At the MS2 level, Hg2Ge [Fm-3m] shows a volume of the conventional unit cell of 282.1 Å³ and a number of atoms in the cell of 12.
According to MACE-MPA-0 (machine-learned potential), Ge4MgO10Zn [C2] has a volume of the conventional unit cell of 374.2 Å³, a number of formula units Z of 2 and a volume per atom of 11.69 Å³.
According to r2SCAN, B3LaO10Sr4 [Cm] has a volume of the conventional unit cell (36 atoms) of 524.9 Å³.
At the r2SCAN level, SSe2TeZn4 [P1] shows a volume of the conventional unit cell of 372.6 Å³, a number of formula units Z of 2 and a volume per atom of 23.29 Å³.
According to MACE-MPA-0 (machine-learned potential), Bi4GeHg2Si [I-4] has a volume of the conventional unit cell of 579.5 Å³ and a number of atoms in the cell of 16.
At the r2SCAN level, Cu2Ni7Sc3 [R-3m] shows a volume of the conventional unit cell (hexagonal axes, 36 atoms) of 471.2 Å³ and a volume per atom of 13.09 Å³.
At the PBEsol level, V [Fddd] shows a volume of the conventional unit cell (8 atoms) of 104.8 Å³.
At the r2SCAN level, B4Re5Ru2 [R-3m] shows a volume of the conventional unit cell (hexagonal axes) of 380.5 Å³, a number of formula units Z of 3 and a volume per atom of 11.53 Å³.
According to r2SCAN, Pt3Se8 [R-3] has a volume of the conventional unit cell (hexagonal axes, 33 atoms) of 694.3 Å³ and a volume per atom of 21.04 Å³.
According to PBE, CV2 [Pbcn] has a volume of the conventional unit cell of 131.0 Å³ and a number of formula units Z of 4.
According to r2SCAN-L, Ga2SeSi [Cm] has a volume of the conventional unit cell (Z = 2) of 187.2 Å³.
At the r2SCAN+U level, Co2Mn4O11 [P-1] shows a volume of the conventional unit cell of 308.7 Å³ and a number of atoms in the cell of 34.
At the PET-OMat-S+D3(BJ) (machine-learned potential) level, InN2Sc [P3m1] shows a volume of the conventional unit cell of 59.76 Å³, a number of atoms in the cell of 4 and a volume per atom of 14.94 Å³.
At the vdW-DF2 level, B20 NiSi [P213] shows a volume of the conventional unit cell (Z = 4) of 99.65 Å³.
According to vdW-DF2, PtS3Sb [C2/m] has a volume of the conventional unit cell of 482.1 Å³ and a number of atoms in the cell of 20.
At the PBE level, BiPb [P4/mmm] shows a volume of the conventional unit cell (2 atoms) of 64.57 Å³.
At the PBEsol level, Cl2HfI4Rb2 [C2/m] shows a volume of the conventional unit cell of 659.9 Å³, a number of formula units Z of 2 and a volume per atom of 36.66 Å³.
According to PBEsol, AgAlCd2Se4 [P1] has a volume of the conventional unit cell (Z = 1) of 209.3 Å³.
According to HSE06, Cs2O3Te [P321] has a volume of the conventional unit cell of 326.9 Å³ and a number of atoms in the cell of 12.
At the MS-B86bl level, BiBrCdS2 [C2/m] shows a volume of the conventional unit cell of 530.0 Å³ and a number of atoms in the cell of 20.
According to r2SCAN, GeHfO8Si2 [C2] has a volume of the conventional unit cell of 395.3 Å³, a number of atoms in the cell of 24 and a volume per atom of 16.47 Å³.
At the EAM (force field) level, AlCuMg2 [P63/mmc] shows a volume of the conventional unit cell (8 atoms) of 153.9 Å³.
According to PBEsol, orthorhombic PW has a volume of the conventional unit cell of 114.1 Å³ and a number of atoms in the cell of 8.
According to r2SCAN, AlLaLi2O4 [I-42m] has a volume of the conventional unit cell (16 atoms) of 179.7 Å³.